formula; space group; theory; remark; magnetic moment [μB per formula unit]
cubic KLiBaZnF6; No. 216; DFT-r2SCAN; -; 0.00
Ta3Fe2Ru; P4/mmm; DFT-r2SCAN; -; 2.6
hexagonal SrGaSn; No. 194; rev-vdW-DF2; -; 0.00
trigonal VI2; No. 164; DFT-PBEsol; other calculations of this phase find no net moment; 3.0
triclinic Li3SnB5O10; No. 2; DFT-r2SCAN; -; 0.00
orthorhombic WMoCo2Al4; No. 25; vdW-DF-cx; not the ground state; 0.66
tetragonal NbNi2Al5; No. 139; r2SCAN+rVV10; -; 0.00
tetragonal RuWO5; No. 129; DFT-HSE06; another spin order may be lower; 0.67
orthorhombic Sc2SeS2; No. 71; r2SCAN+rVV10; -; 0.00
orthorhombic Cd2ZnO3; No. 44; DFT-r2SCAN; -; 0.00
rhombohedral Mg2N; No. 166; DFT-r2SCAN; -; 0.00
tetragonal Be(NO3)2; No. 122; r2SCAN+rVV10; -; 0.00
Ti3GeC2 MAX phase; -; DFT-r2SCAN; -; 0.00
tetragonal HgCd3Te4; No. 115; r2SCAN+rVV10; -; 0.00
monoclinic GdInO3; No. 12; DFT-PBE; another spin order may be lower; 7.0
brownmillerite Sr2Co2O5; No. 46; DFT-HSE06; in its own antiferromagnetic order; 0.00
La2Co7; R-3m; DFT-r2SCAN; -; 9.66
YbTe; Fm-3m; r2SCAN+rVV10; -; 0.00
Mn2AsP; P-6m2; DFT-r2SCAN; -; 0.00
rhombohedral CsRu2O8; No. 166; DFT-r2SCAN; -; 1.00
tetragonal CoMn2F6; No. 136; r2SCAN+U; -; 0.00
orthorhombic RbVReO6; No. 46; PBE+U; another spin order may be lower; 1.00
cubic AsS3; No. 199; r2SCAN+rVV10; -; 0.00
LaCuAsO; P4/nmm; DFT-r2SCAN; -; 0.00
CoPt2Ni9; P4/mmm; DFT-PBEsol; -; 8.61
orthorhombic BeF2; No. 57; rev-vdW-DF2; -; 0.00
tetragonal V4Mo3Fe; No. 123; PBEsol+SOC; other calculations of this phase find no net moment; 0.53
cubic Co7IrPt24; No. 221; DFT-r2SCAN; -; 21.64
cubic Cs3Ge9Si14; No. 200; DFT-r2SCAN; -; 0.00
rhombohedral Mn3Rh3Se8; No. 166; DFT-r2SCAN; -; 4.00
Sr2HfCrO6; P4/mmm; DFT-PBEsol; another spin order may be lower; 2.0
monoclinic Rb6V2O7(O2); No. 4; DFT-r2SCAN; -; 0.00